Computed values

At the r²SCAN level, Mg4Pt2GaPb (P-6m2) shows a ρ of 8.275 g/cc, a ⟨dNN⟩ of 2.691 angstrom, a cell parameter a of 4.563 angstrom, a c of 8.506 angstrom and a Pb-site bond length averaged over the 3 nearest neighbours of 2.634 angstrom.

At the LDA level, BaCdGe (P6₃/mmc) shows a ΔHf of -0.51 eV/atom.

According to r²SCAN, Ga₂Pt₉Sc (P4/mmm) has a cell volume per atom of 15.2 Å³/atom.

According to MS0, K3NaMo2O8 (P-3m1) has a theoretical largest Eg near the Fermi energy of 5.074 eV and a theoretical gap between the highest occupied and lowest unoccupied levels of 5.074 eV.

At the r²SCANh level, Cu4Mg8Al3SiSe16 (P1) shows a theoretical band-gap energy (incl. SOC) of 1.83 eV, a ρ of 3.97 g/cc and a decomposition energy (negative if stable) of 60 meV per atom.

At the r²SCAN level, Sc8Ge3Se4S (R-3m) shows a shear modulus of elasticity of 57.2 GPa, a Young modulus of 140 GPa, a Poisson's ratio σ of 0.22, a ρ of 4.70 g/cc, a hydrostatic bulk modulus of 84.1 GPa and a universal elastic anisotropy index of 0.33.

According to r²SCAN, Mn₃SiTi₂ (P6₃/mmc) has a magnitude of CQ(Mn) of 34.2 MHz, a highest nuclear quadrupole resonance frequency of manganese of 10.1 MHz, an electric field gradient Vzz at Si of -2.63 ×10²¹ V/m² and a η of the EFG at Si of 0.51.

At the r²SCAN level, CaH₆LaNa (P3) shows a ΔHf of -0.59 eV/atom.

At the r²SCAN level, Y3Au4Al7 (C2/m) shows an yttrium 4d occupation number per atom of 2.2, an occupied Y 4d band centre relative to EF of -2.50 eV, a gold 5d occupation number per atom of 9.5, an occupied Au 5d band centre relative to EF of -5.82 eV, an aluminum 3p occupation number per atom of 2.3 and an occupied Al 3p band centre relative to EF of -3.46 eV.

According to r²SCAN, Mg2RuCu (P4/mmm) has a cell volume per atom of 14.8 Å³/atom.

At the r²SCAN+U level, CoGaGeO₅ (Cc) shows a cell volume per atom of 9.2 Å³/atom.

According to r²SCAN, Co₄NiPdZr₄ (Pmmm) (1/1 superlattice) has a N(E) within ~0.4 eV of EF of 0.973 states/eV per atom.

According to r²SCAN+rVV10, the (110) Ag₂In₂STe₃ surface (C2) (outermost layer Ag, subsurface Te and, on the other side, outermost layer Te, subsurface In) has a mean surface energy γ of 0.40 J m-2 and a mean tensile surface stress τ (in-plane average) of 0.4 N/m.

According to r²SCAN+rVV10, Al₂C₄TiV₅ (P3m1) has a N(E) within ~0.4 eV of EF of 0.424 states/eV per atom.

At the r²SCAN shifted to the HSE06 gap level, Ba₄LaO₁₂Ru₃ (C2/m) shows a RI at 589 nm (along b) of 2.38, an index of refraction for a-polarized light (589 nm) of 2.35 and a n(589 nm, E ⊥ ab) of 3.47.

According to r²SCAN, CFePdY₂ (P4/mmm) has a ΔHf of -0.51 eV/atom.

At the r²SCAN level, CrCmPoO₆ (P-31c) shows an absolute value of the spin moment μS at the Cr site (SOC included) of 2.12 μB and an abs(ms) on Cm (SOC) of 6.23 μB.

According to r²SCAN+U and HSE06, FeO₆SbZr (P312) has a static k value of 22.0.

According to r²SCAN, GaSn₆Sr₂ (Amm2) has an unscreened intraband plasma energy of 4.18 eV, a minimum unscreened plasma energy over polarizations of 2.24 eV, a lowest plasmon energy of 12.39 eV, a quasi-static Q_LSPR (−ε1/ε2) at 633 nm of 0.21, an opaque-surface solar absorptance α_sol of 33 % and a visible light transmission (VLT) through a 10 nm film of 23 %.

According to r²SCAN+rVV10, MgNb3S6 (P63/mcm) has a ΔHf of -1.44 eV/atom.

At the HSE06 level, a Ti(Sn) center in glassy zinc-tin-oxygen (20 at.% Zn, 20 at.% Sn and 60 at.% O) (remark: this method failed its lab check; a learned potential made the glass) shows a standard deviation over sites of the +1/0 transition level above the valence band edge of 0.22 eV.

At the r²SCAN+rVV10 level, TlInS2 (C2/c) shows a ΔE_hull of 35 meV per atom, a cohesive energy of the solid of 3.47 eV/atom, a ρ of 5.90 g/cc and a heat of formation with spin-orbit effects included of -0.639 eV/atom.

According to r²SCAN, the (001) surface of BaZn (Pnma) has an electron work function of 2.57 eV.

According to r²SCAN with spin–orbit coupling, Fr₂Nb₂O₇Ra (C2/m) has a valence-band spin-splitting energy of 0.00 meV, a valence-band spin-splitting coefficient α of 0.00 eV Å, a CB spin splitting of 0.00 meV and a conduction-band spin-splitting coefficient α of 0.00 eV Å.

At the r²SCAN+rVV10 level, Cl₄GdNa (P-1) shows an electric field gradient Vzz at Na of -0.23 ×10²¹ V/m², a η of the EFG at Na of 0.75, a magnitude of CQ(Na) of 0.581 MHz, a highest nuclear quadrupole resonance frequency of sodium of 0.317 MHz, an electric field gradient Vzz at Gd of -7.16 ×10²¹ V/m² and a η of the EFG at Gd of 0.72.

According to r²SCAN+rVV10, CsFe₂S₃ (Cmcm) (at T = 300 K) has a phonon thermal conductivity in the a direction inside one 100 nm grain of 0.76 W/(m·K), a lattice thermal conductivity along the b axis within a single 100 nm grain of 0.52 W/(m·K) and a κL ∥ c (within one 100 nm grain) of 4.0 W/(m·K).

According to r²SCAN, Cu3InSn3Bi (Pmm2) (at 4.5 GPa) (remark: doubtful: the k-mesh, or the interpolation on it, may be too coarse) has a N(E) within ~0.2 eV of EF of 0.324 states/eV per atom.

At the r²SCAN+rVV10 level, Cl₉LiRb₃Sc₂ (P-3m1) shows a ΔHf of -2.38 eV/atom.

At the r²SCAN shifted to the HSE06 gap level, B₃₆CSc₂Si₉ (Cm) shows a refractive index in the long-wavelength limit of 3.19, a high-frequency dielectric constant of 10.2, a refractive index n (λ = 589 nm) of 3.81, a static electronic birefringence of 0.120, a refractive-index anisotropy at 589 nm of 0.382 and a direct absorption onset at α = 1 μm⁻¹ of 1.67 eV.

According to PBEsol, Cd₃Ni₂Zr (P6/mmm) (lattice fixed to that of ZrNi₂Zn₃) has a N(E) within ~0.2 eV of EF of 0.660 states/eV per atom and a maximum local spin moment of 0.000 μB.

According to r²SCAN, Rb2Ca(SeO3)2 (R-3m) has a m* of holes parallel to the (001) plane of 8.8 m0 and a mh* (∥ c) of 2.9 m0.

According to PBEsol, AgCu₃O₂ (P2) has a cell volume per atom of 13.7 Å³/atom.